DFT results

Q: What does r²SCAN give for In2WO6 (P42/mnm) (at 600 K)?
A: The frequency below which heat is carried (50%) is 65 cm-1 and the frequency below which heat is carried (90%) is 173 cm-1.

Task: estimate the r²SCAN+rVV10 result for SrLaAsSe (R3m) (temp. 600 K).
Answer: frequency below which heat is carried (50%) 68 cm-1 and frequency below which heat is carried (90%) 109 cm-1

Task: estimate the r²SCAN result for Ca3MnN3 (Cmcm) (temp. 300 K).
Answer: frequency below which heat is carried (50%) 85 cm-1 and frequency below which heat is carried (90%) 208 cm-1

Q: What does r²SCAN+rVV10 give for Sr6Te3SeS2 (C2/m) (temp. 600 K)?
A: The frequency below which heat is carried (50%) is 44 cm-1 and the frequency below which heat is carried (90%) is 97 cm-1.

Task: estimate the r²SCAN result for KY2CuS4 (Cmcm) (temp. 300 K).
Answer: frequency below which heat is carried (50%) 51 cm-1 and frequency below which heat is carried (90%) 114 cm-1

Q: What does r²SCAN+rVV10 give for BaSrS2 (R-3m) (temp. 600 K)?
A: The frequency below which heat is carried (50%) is 48 cm-1 and the frequency below which heat is carried (90%) is 123 cm-1.

Task: estimate the r²SCAN+rVV10 result for Sn2Te5 (C2/m) (temp. 300 K).
Answer: frequency below which heat is carried (50%) 29 cm-1 and frequency below which heat is carried (90%) 80 cm-1

Q: What does r²SCAN+U give for SrMgCr(PO4)2 (P-1) (at 300 K)?
A: The frequency below which heat is carried (50%) is 61 cm-1 and the frequency below which heat is carried (90%) is 235 cm-1.

Q: What does r²SCAN give for AuSbO4 (Cc) (temp. 600 K)?
A: The frequency below which heat is carried (50%) is 60 cm-1 and the frequency below which heat is carried (90%) is 148 cm-1.

Q: What does r²SCAN give for EuIr4In2Ge4 (I-42m) (temp. 300 K)?
A: The frequency below which heat is carried (50%) is 42 cm-1 and the frequency below which heat is carried (90%) is 94 cm-1.

Task: estimate the r²SCAN result for Yb2CuGe4O12 (P-1) (temp. 600 K).
Answer: frequency below which heat is carried (50%) 53 cm-1 and frequency below which heat is carried (90%) 226 cm-1

Q: What does r²SCAN+rVV10 give for Mg2CdZn2Se5 (Imm2) (temp. 300 K)?
A: The frequency below which heat is carried (50%) is 34 cm-1 and the frequency below which heat is carried (90%) is 94 cm-1.